Simulation summary

Calculations on Sc3ZnAl2 (space group P4/mmm, tetragonal) with DFT-r2SCAN yield a volume of the unit cell of 113.8 Å³ and a number of atoms in the cell of 6.
Calculations on Ge2SSeTe2 (space group Imm2, orthorhombic) with DFT-PBEsol yield a conventional cell volume (12 atoms) of 283.2 Å³ and a volume per atom of 23.60 Å³.
With DFT (LDA), we obtain for ZnAsS (space group Pnma, orthorhombic) a cell volume V (Z = 4) of 255.5 Å³.
With PET-OMAD-S (machine-learned potential), we obtain for HfMoN2 (space group P4/mmm, tetragonal) a unit cell volume of 42.39 Å³ and a number of atoms in the cell of 4.
With r2SCAN+rVV10, we obtain for CsMgScSe3 (space group Cmcm, orthorhombic) a unit cell volume of 691.7 Å³ and a number of formula units Z of 4.
Calculations on BP (space group P63/mmc, hexagonal) with DFT (LDA) yield a unit cell volume (4 atoms) of 61.53 Å³ and a volume per atom of 15.38 Å³.
With r2SCAN+D3(BJ), we obtain for AlGaTe3 (space group Cmc21, orthorhombic) a cell volume V (20 atoms) of 585.2 Å³.
With DFT-r2SCAN, we obtain for KRbLi2ZrTe4 (space group P2, monoclinic) a conventional cell volume (9 atoms) of 322.3 Å³.
With MS0, we obtain for hcp Sn (space group P63/mmc) a cell volume V of 52.06 Å³, a number of atoms in the cell of 2 and a volume per atom of 26.03 Å³.
Calculations on SrHg2In2 (space group I4/mmm, tetragonal) with MS-PBEl yield a unit cell volume of 273.3 Å³ and a number of formula units Z of 2.
Calculations on Mg2Pd3Sn2 (space group R3m, rhombohedral) with DFT-PBEsol yield a unit-cell volume (hexagonal axes) of 380.9 Å³ and a number of formula units Z of 3.
With DFT-r2SCAN, we obtain for RuRe2O6 (space group P21/c, monoclinic) a conventional cell volume (Z = 4) of 384.8 Å³ and a volume per atom of 10.69 Å³.
Calculations on LaY5N6 (space group C2/m, monoclinic) with r2SCAN+rVV10 yield a cell volume of 365.3 Å³ and a number of atoms in the cell of 24.
Calculations on Rb2BaHgF6 (space group P21/c, monoclinic) with DFT-r2SCAN yield a unit cell volume of 410.2 Å³, a number of formula units Z of 2 and a volume per atom of 20.51 Å³.
With r2SCAN+rVV10, we obtain for NaAgPtBr6 (space group P312) a unit cell volume (Z = 1) of 256.9 Å³.
With PET-MAD-S 1.6 (machine-learned potential), we obtain for BaSrGa (space group F-43m, cubic) a volume of the unit cell (Z = 4) of 518.4 Å³.
With DFT (LDA), we obtain for LaScSb2O6 (space group R3m) a cell volume V (hexagonal axes, Z = 3) of 514.2 Å³.
Calculations on Sc6Ru5Ga (space group Immm, orthorhombic) with DFT-r2SCAN yield a cell volume (Z = 2) of 398.6 Å³ and a volume per atom of 16.61 Å³.
Calculations on Ga4Se3S (space group P3m1, trigonal) with PBE+D3(BJ) yield a unit cell volume of 191.7 Å³, a number of atoms in the cell of 8 and a volume per atom of 23.97 Å³.
Calculations on Al3O4F (space group Cc, monoclinic) with r2SCAN+rVV10 yield a volume of the conventional unit cell (Z = 4) of 284.5 Å³ and a volume per atom of 8.890 Å³.
Calculations on CrNi3Mo4B4 (space group Aem2) with DFT-r2SCAN yield a unit cell volume of 504.7 Å³, a number of formula units Z of 4 and a volume per atom of 10.51 Å³.
Calculations on CsIBrF (space group I4/mmm) with r2SCAN+rVV10 yield a unit cell volume of 550.6 Å³ and a number of formula units Z of 4.
Calculations on LiNbO3-type ZnSnO3 with PET-MAD-S 1.6 (machine-learned potential) yield a cell volume (hexagonal axes) of 337.9 Å³ and a number of formula units Z of 6.
With DFT-PBEsol, we obtain for TiO2-II (space group Pbcn, orthorhombic) a volume of the conventional unit cell (Z = 4) of 122.0 Å³.
With EAM (force field), we obtain for Ta (space group I4/mmm, tetragonal) a unit cell volume (2 atoms) of 34.82 Å³.
Calculations on Nb3W3Mo2 (space group Immm, orthorhombic) with DFT-r2SCAN yield a unit cell volume (16 atoms) of 263.6 Å³ and a volume per atom of 16.47 Å³.
With DFT-r2SCAN, we obtain for SiN2H2 (space group I-42d) a unit cell volume of 184.8 Å³ and a number of formula units Z of 4.
With DFT-PBEsol, we obtain for Pb4ZnS3Se2 (space group I4mm, tetragonal) a cell volume V of 502.8 Å³ and a number of atoms in the cell of 20.
Calculations on TiTa4 (space group C2/m) with DFT-r2SCAN yield a conventional cell volume of 178.5 Å³, a number of formula units Z of 2 and a volume per atom of 17.85 Å³.
With DFT-r2SCAN, we obtain for Zn2TiON2 (space group Cmc21, orthorhombic) a unit cell volume (24 atoms) of 290.6 Å³.
With DFT-r2SCAN, we obtain for CaGa2Al4 (space group Cmmm, orthorhombic) a unit cell volume of 262.5 Å³ and a number of formula units Z of 2.
Calculations on Al2Ga2P2AsSb (space group Pmm2, orthorhombic) with LAK yield a unit cell volume of 190.4 Å³, a number of atoms in the cell of 8 and a volume per atom of 23.80 Å³.